Calculated properties

| Formula | Symmetry | Method | Result |
|---|---|---|---|
| Pr3BiO6 | R-3 | DFT-r2SCAN | me* (DOS) 9.8 m_0; effective DOS Nc (T = 300 K) 7.6e+20 cm^-3; energy distance from the lowest conduction band to the next 0.27 eV; hole effective mass 2.8 m_0; mdh* 5.6 m_0; effective DOS Nv (T = 300 K) 3.3e+20 cm^-3 |
| C9H13Cl2CuN3 | P-1 | r2SCAN+rVV10 | me* (DOS) 17 m_0; effective DOS Nc (T = 300 K) 1.7e+21 cm^-3; E(next same-spin CB) − E(lowest CB) 0.23 eV; hole effective mass 46 m_0; mdh* 14 m_0; effective DOS Nv (T = 300 K) 1.3e+21 cm^-3 |
| CrNaK₂Cl₆ | No. 225 | r2SCAN+U+rVV10 | me* (DOS) 1.9 m_0; effective DOS Nc (T = 300 K) 6.6e+19 cm^-3; E(next same-spin CB) − E(lowest CB) 0.18 eV; hole effective mass 2.2 m_0; mdh* 7.3 m_0; effective DOS Nv (T = 300 K) 5e+20 cm^-3 |
| C₁₀H₈Br₂CdCl₂N₂ | No. 14 | r2SCAN+rVV10 | me* (DOS) 5.7 m_0; effective DOS Nc (T = 300 K) 3.4e+20 cm^-3; energy distance from the lowest conduction band to the next 0.00 eV; hole effective mass 4.0 m_0; mdh* 7.0 m_0; effective DOS Nv (T = 300 K) 4.6e+20 cm^-3 |
| ZnSrSbI | No. 166 | r2SCAN+rVV10 | me* (DOS) 0.31 m_0; effective DOS Nc (T = 300 K) 4.3e+18 cm^-3; energy distance from the lowest conduction band to the next 1.71 eV; hole effective mass 0.61 m_0; mdh* 1.6 m_0; effective DOS Nv (T = 300 K) 4.9e+19 cm^-3 |
| CaTlRbBr₄ | No. 107 | r2SCAN+rVV10 | me* (DOS) 3.8 m_0; effective DOS Nc (T = 300 K) 1.9e+20 cm^-3; energy distance from the lowest conduction band to the next 0.54 eV; hole effective mass 3.7 m_0; mdh* 5.7 m_0; effective DOS Nv (T = 300 K) 3.4e+20 cm^-3 |
| NaBeCrS3 | Cmcm | DFT-r2SCAN | me* (DOS) 3.9 m_0; effective DOS Nc (T = 300 K) 2e+20 cm^-3; E(next same-spin CB) − E(lowest CB) 0.58 eV; hole effective mass 1.5 m_0; mdh* 5.0 m_0; effective DOS Nv (T = 300 K) 2.8e+20 cm^-3 |
| C₄H₈Br₂CdN₈ | No. 14 | r2SCAN+rVV10 | me* (DOS) 0.74 m_0; effective DOS Nc (T = 300 K) 1.6e+19 cm^-3; energy distance from the lowest conduction band to the next 0.11 eV; hole effective mass 1.3 m_0; mdh* 4.9 m_0; effective DOS Nv (T = 300 K) 2.7e+20 cm^-3 |
| C8H13Br2NO4 | P21 | r2SCAN+rVV10 | me* (DOS) 8.3 m_0; effective DOS Nc (T = 300 K) 6e+20 cm^-3; energy distance from the lowest conduction band to the next 0.00 eV; hole effective mass 13 m_0; mdh* 9.4 m_0; effective DOS Nv (T = 300 K) 7.2e+20 cm^-3 |
| K4CuAgSb2 | C2/m | r2SCAN+rVV10 | me* (DOS) 0.51 m_0; effective DOS Nc (T = 300 K) 9.2e+18 cm^-3; energy distance from the lowest conduction band to the next 0.27 eV; hole effective mass 2.0 m_0; mdh* 1.9 m_0; effective DOS Nv (T = 300 K) 6.3e+19 cm^-3 |
| Y₂LiRbO₄ | No. 63 | DFT-r2SCAN | me* (DOS) 0.87 m_0; effective DOS Nc (T = 300 K) 2e+19 cm^-3; energy distance from the lowest conduction band to the next 0.17 eV; hole effective mass 4.4 m_0; mdh* 7.6 m_0; effective DOS Nv (T = 300 K) 5.3e+20 cm^-3 |
| CaCs₂F₄ | No. 139 | DFT-r2SCAN | me* (DOS) 0.48 m_0; effective DOS Nc (T = 300 K) 8.4e+18 cm^-3; energy distance from the lowest conduction band to the next 0.60 eV; hole effective mass 4.6 m_0; mdh* 15 m_0; effective DOS Nv (T = 300 K) 1.5e+21 cm^-3 |
| RhLi₄O₄ | No. 2 | DFT-r2SCAN | me* (DOS) 2.7 m_0; effective DOS Nc (T = 300 K) 1.1e+20 cm^-3; E(next same-spin CB) − E(lowest CB) 2.26 eV; energy separation to the opposite-spin conduction band minimum 1.97 eV; hole effective mass 4.5 m_0; mdh* 5.3 m_0 |
| C6H2N6O2 | P21/c | r2SCAN+rVV10 | me* (DOS) 23 m_0; effective DOS Nc (T = 300 K) 2.7e+21 cm^-3; energy distance from the lowest conduction band to the next 0.00 eV; hole effective mass 7.2 m_0; mdh* 13 m_0; effective DOS Nv (T = 300 K) 1.2e+21 cm^-3 |
| ZnTiSn(PO4)3 | R3c | r2SCAN+U | me* (DOS) 0.45 m_0; effective DOS Nc (T = 300 K) 7.5e+18 cm^-3; E(next same-spin CB) − E(lowest CB) 0.62 eV; energy separation to the opposite-spin conduction band minimum 0.00 eV; hole effective mass 42 m_0; mdh* 11 m_0 |
| K₂CoN₂O₄Cl₂ | No. 2 | r2SCAN+U | me* (DOS) 15 m_0; effective DOS Nc (T = 300 K) 1.4e+21 cm^-3; E(next same-spin CB) − E(lowest CB) 0.11 eV; hole effective mass 6.0 m_0; mdh* 5.1 m_0; effective DOS Nv (T = 300 K) 2.9e+20 cm^-3 |
| RhCu₂RbCl₈ | No. 147 | r2SCAN+rVV10 | me* (DOS) 2.3 m_0; effective DOS Nc (T = 300 K) 9e+19 cm^-3; E(next same-spin CB) − E(lowest CB) 0.09 eV; energy separation to the opposite-spin conduction band minimum 1.74 eV; hole effective mass 3.2 m_0; mdh* 6.1 m_0 |
| Na2BiInS4 | P2/m | DFT-r2SCAN | me* (DOS) 0.32 m_0; effective DOS Nc (T = 300 K) 4.5e+18 cm^-3; energy distance from the lowest conduction band to the next 0.72 eV; hole effective mass 0.99 m_0; mdh* 2.1 m_0; effective DOS Nv (T = 300 K) 7.7e+19 cm^-3 |
| CsGdBeTe3 | Cmcm | r2SCAN+rVV10 | me* (DOS) 0.86 m_0; effective DOS Nc (T = 300 K) 2e+19 cm^-3; E(next same-spin CB) − E(lowest CB) 0.12 eV; hole effective mass 0.52 m_0; mdh* 0.98 m_0; effective DOS Nv (T = 300 K) 2.4e+19 cm^-3 |
| VTl₂Br₆ | No. 12 | r2SCAN+U+rVV10 | me* (DOS) 0.92 m_0; effective DOS Nc (T = 300 K) 2.2e+19 cm^-3; E(next same-spin CB) − E(lowest CB) 0.08 eV; energy separation to the opposite-spin conduction band minimum 1.00 eV; hole effective mass 4.5 m_0; mdh* 5.1 m_0 |
| PuCe₂Tl₃S₆ | No. 12 | r2SCAN+rVV10 | me* (DOS) 7.2 m_0; effective DOS Nc (T = 300 K) 4.8e+20 cm^-3; E(next same-spin CB) − E(lowest CB) 0.03 eV; energy separation to the opposite-spin conduction band minimum 0.80 eV; mdh* 14 m_0; effective DOS Nv (T = 300 K) 1.3e+21 cm^-3 |
| MnSrN₂ | No. 14 | DFT-r2SCAN | me* (DOS) 3.0 m_0; effective DOS Nc (T = 300 K) 1.3e+20 cm^-3; E(next same-spin CB) − E(lowest CB) 0.22 eV; hole effective mass 1.5 m_0; mdh* 6.1 m_0; effective DOS Nv (T = 300 K) 3.8e+20 cm^-3 |
| KLaTeS | R3m | r2SCAN+rVV10 | me* (DOS) 1.7 m_0; effective DOS Nc (T = 300 K) 5.7e+19 cm^-3; energy distance from the lowest conduction band to the next 0.98 eV; hole effective mass 1.0 m_0; mdh* 2.0 m_0; effective DOS Nv (T = 300 K) 7e+19 cm^-3 |
| IrP2O7 | P-1 | DFT-r2SCAN | me* (DOS) 12 m_0; effective DOS Nc (T = 300 K) 1e+21 cm^-3; E(next same-spin CB) − E(lowest CB) 0.00 eV; hole effective mass 11 m_0; mdh* 9.0 m_0; effective DOS Nv (T = 300 K) 6.8e+20 cm^-3 |